First-principles data

| formula | space group | functional | result |
|---|---|---|---|
| monoclinic Sc4Se3Te3 | #12 | rev-vdW-DF2 | cell volume 532.5 Å³; number of atoms in the cell 20 |
| cubic Lu3MgPd4 | #229 | r2SCAN meta-GGA | conventional cell volume (Z = 2) 304.3 Å³; volume per atom 19.02 Å³ |
| TaMn2Ga | P4/mmm | SCAN | unit cell volume (Z = 1) 53.02 Å³ |
| tetragonal AlSF | #129 | r2SCAN meta-GGA | unit-cell volume 82.83 Å³; number of atoms in the cell 6 |
| CdHg2Zn2S5 | R3m | r2SCAN meta-GGA | conventional cell volume (hexagonal axes, 30 atoms) 695.8 Å³; volume per atom 23.19 Å³ |
| rhombohedral YScO2 | #166 | MACE-MPA-0 (machine-learned potential) | volume of the unit cell (hexagonal axes) 207.7 Å³; number of formula units Z 3 |
| Cu2TlSe2 | I4/mmm | vdW-DF-cx | conventional cell volume (10 atoms) 211.5 Å³ |
| monoclinic HfSnS2Se2 | #6 | PBE+D3(BJ) | cell volume (Z = 1) 143.4 Å³ |
| Sc4InGaN6 | C2/m | DFT (PBEsol) | unit cell volume 268.1 Å³; number of formula units Z 2 |
| monoclinic MgZnCl4 | #10 | rVV10 | cell volume 131.6 Å³; number of atoms in the cell 6 |
| hexagonal Hf4InAl | #187 | DFT (PBEsol) | unit cell volume 121.1 Å³; number of formula units Z 1; volume per atom 20.18 Å³ |
| LaY2Cu4Ga2 | C2/m | r2SCAN meta-GGA | unit cell volume (18 atoms) 350.5 Å³ |
| 3R-NbS2 | - | DFT-LDA | unit-cell volume (hexagonal axes, 9 atoms) 162.0 Å³ |
| tetragonal HgCd4STe4 | #82 | GAM | volume of the conventional unit cell 721.3 Å³; number of formula units Z 2 |
| tetragonal Ta4WV | #123 | r2SCAN meta-GGA | unit-cell volume (Z = 1) 101.3 Å³ |
| In2GaPAs2 | Cm | DFT (PBEsol) | unit cell volume 303.7 Å³; number of formula units Z 2 |